{"formula": "Li5NiCuSi2", "sg": "P3m1", "xc": "r2SCAN", "net spin moment [μB/atom]": 0.00}
{"formula": "Lu2PdZn", "sg": "Fm-3m", "xc": "r2SCAN", "net spin moment [μB/atom]": 0.00}
{"formula": "TlCoF6", "sg": "Fm-3m", "xc": "HSE06", "net spin moment [μB/atom]": 0.00}
{"formula": "PtIn6Ge2O9", "sg": "Fm-3m", "xc": "r2SCAN", "net spin moment [μB/atom]": 0.00}
{"formula": "Cs2SbAs2", "sg": "Fmmm", "xc": "r2SCAN", "net spin moment [μB/atom]": 0.00}
{"formula": "BiSbPoS2", "sg": "P21/c", "xc": "r²SCAN+rVV10", "net spin moment [μB/atom]": 0.00}
{"formula": "Cs2CaHfO4", "sg": "P2_1/m", "xc": "r2SCAN", "net spin moment [μB/atom]": 0.00}
{"formula": "Cs5Pb6O9", "sg": "C2/m", "xc": "r2SCAN", "net spin moment [μB/atom]": 0.00}
{"formula": "Rb2CoH5", "sg": "Cmcm", "xc": "r2SCAN", "net spin moment [μB/atom]": 0.00}
{"formula": "Cs2PbAs2", "sg": "Ibam", "xc": "r²SCAN+rVV10", "net spin moment [μB/atom]": 0.00}
{"formula": "bixbyite-type chromic oxide", "xc": "HSE06", "net spin moment [μB/atom]": 0.15}
{"formula": "Cs2Ti2BeAs4", "sg": "P4_2/mcm", "xc": "r²SCAN+rVV10", "net spin moment [μB/atom]": 0.00}